Compound, Symmetry, System, Functional, Remark, Binding energy (positive if they attract) (La_Hf(-1) + Li_i(-1) → La_Hf–Li_i(-2)) [eV]
monoclinic HfO2, P21/c, La on Hf's site next to interstitial Li, PBE0, some electrons of La_Hf–Li_i(-2) may be the host's own; some electrons of Li_i(-1) may be the host's own, 0.02